Gd5Mo2O12 (gadolinium molybdenum oxide) in C2/m, No. 12 by DFT (PBE) -> volume of the conventional unit cell 528.2 Å³, number of formula units Z 2
B3P2N in P3m1 by DFT-LDA -> cell volume 114.0 Å³, number of atoms in the cell 12
MoRh5In4 intermetallic in P4/mmm, No. 123 by r2SCAN meta-GGA -> cell volume V 160.5 Å³, number of atoms in the cell 10
SrCu2Sn2Bi4 in P2/m by r2SCAN meta-GGA -> unit cell volume (Z = 8) 2023 Å³, volume per atom 28.10 Å³
WV2C2 (tungsten vanadium carbide) in R-3m, No. 166 by optB86b-vdW -> unit cell volume (hexagonal axes, Z = 3) 161.1 Å³, volume per atom 10.74 Å³
Sr2ZrAlO6 (strontium zirconium aluminum oxide) in Fm-3m, No. 225 by PET-OMAD-S (machine-learned potential) -> volume of the conventional unit cell 494.0 Å³, number of formula units Z 4
LaCrAl4 intermetallic in Pmma, No. 51 by DFT (PBE) -> conventional cell volume (12 atoms) 232.0 Å³
La3N2S in P-3m1, No. 164 by MACE-MPA-0 (machine-learned potential) -> cell volume V (Z = 1) 124.8 Å³
InBiSc2Te6 in Pm by DFT-LDA -> unit cell volume (Z = 1) 298.5 Å³
RuSe2 in P42/mnm by HSE06 hybrid DFT -> conventional cell volume 119.0 Å³, number of formula units Z 2, volume per atom 19.83 Å³
Ag2Sb2O7 in R-3m, No. 166 by r2SCAN meta-GGA -> unit cell volume (hexagonal axes, 66 atoms) 812.5 Å³
V5Se2 in I4/mmm by rVV10 -> unit cell volume 224.0 Å³, number of formula units Z 2
Ag2MgSiSe4 in Pmn21, No. 31 by PET-MAD-S 1.6 (machine-learned potential) -> cell volume V 400.5 Å³, number of atoms in the cell 16
Sn2TiS6 in C2/m by rVV10 -> cell volume (18 atoms) 405.1 Å³
Mg14AlGa intermetallic in Amm2, No. 38 by DFT (PBEsol) -> volume of the conventional unit cell 687.9 Å³, number of atoms in the cell 32
Tl2HSCl in P4mm, No. 99 by r2SCAN meta-GGA -> unit cell volume 124.8 Å³, number of atoms in the cell 5